First-principles data

[DD-RSH-CAM] LiMg2RuH7 (space group P6_3/mmc), H vacancy defect, site 2c at 1/3 2/3 0.25 (remark: further charges may be stable): (+/0) charge transition level above the VBM = 4.29 eV, (+/0) charge transition level below the CBM = 1.76 eV, (0/-) charge transition level above the VBM = 4.48 eV, (0/-) charge transition level below the CBM = 1.56 eV
[HSE06 hybrid DFT] SiSe2 (space group I4/mcm), F on the Se site: (+/0) charge transition level above the VBM = 0.70 eV, (+/0) charge transition level below the CBM = 1.80 eV, (0/-) charge transition level above the VBM = 1.80 eV, (0/-) charge transition level below the CBM = 0.71 eV
[r2SCAN+rVV10 with HSE06 band edges] C2H5NaO6P2Zn (space group P2_1/c), N on the O site, site 4e at 0.38 0.54 0.08: (+/0) charge transition level above the VBM = 0.45 eV, (+/0) charge transition level below the CBM = 6.13 eV, (0/-) charge transition level above the VBM = 3.20 eV, (0/-) charge transition level below the CBM = 3.38 eV
[HSE06 hybrid DFT] 4H-SiC (space group P6_3mc), B on the C site, site 2a at 0 0 0.19 (remark: further charges may be stable): (0/-) charge transition level above the VBM = 0.63 eV, (0/-) charge transition level below the CBM = 2.51 eV [experiment: SiC (4H, P63mc): defect level above the valence band 0.285 eV (for B, 300 K, acceptor), defect level above the valence band 647 meV (for B, acceptor, photoluminescence)]
[DD-RSH-CAM] MgInAlTe4 (space group I-4), Mg vacancy defect (remark: further charges may be stable): (3+/2+) charge transition level above the VBM = 0.06 eV, (3+/2+) charge transition level below the CBM = 2.45 eV, (2+/+) charge transition level above the VBM = 0.17 eV, (2+/+) charge transition level below the CBM = 2.35 eV, (+/0) charge transition level above the VBM = 0.46 eV, (+/0) charge transition level below the CBM = 2.06 eV
[r2SCAN+rVV10 with HSE06 band edges] AgBiP2S6 (space group P-1), Cl on the S site, site 2i at 0.18 0.82 0.08: (+/-) charge transition level above the VBM = 1.49 eV, (+/-) charge transition level below the CBM = 0.42 eV
[PBE0] rutile SnO2 (space group P42/mnm), Al on Sn's site next to Sb on Sn's site: (+/0) charge transition level above the VBM = 0.83 eV
[HSE06 hybrid DFT] KNa2YSi6O15 (space group Imma), K vacancy (remark: further charges may be stable): (0/-) charge transition level above the VBM = 0.70 eV, (0/-) charge transition level below the CBM = 6.01 eV
[r2SCAN with HSE06 band edges] Ba2ZnN2 (space group I4/mmm), Ba vacancy (remark: further charges may be stable): (2+/2-) charge transition level above the VBM = 0.64 eV, (2+/2-) charge transition level below the CBM = 0.64 eV
[HSE06 hybrid DFT] Al4SiO8 (space group C2/m), Co on the Al site, site 4i at 0.24 0 0.64: (+/0) charge transition level above the VBM = 0.36 eV, (+/0) charge transition level below the CBM = 6.27 eV, (0/-) charge transition level above the VBM = 2.69 eV, (0/-) charge transition level below the CBM = 3.94 eV
[HSE06 hybrid DFT] InSiTe3 (space group C2/m), O on the Te site, site 8j at 0.24 0.17 0.74: (2+/0) charge transition level above the VBM = 0.65 eV, (2+/0) charge transition level below the CBM = 0.45 eV
[r2SCAN with HSE06 band edges] 2H-CuScO2 (space group P6_3/mmc), Sc self-interstitial (remark: further charges may be stable): (3+/2+) charge transition level above the VBM = 1.93 eV, (3+/2+) charge transition level below the CBM = 1.74 eV, (2+/+) charge transition level above the VBM = 2.00 eV, (2+/+) charge transition level below the CBM = 1.67 eV, (+/-) charge transition level above the VBM = 2.43 eV, (+/-) charge transition level below the CBM = 1.24 eV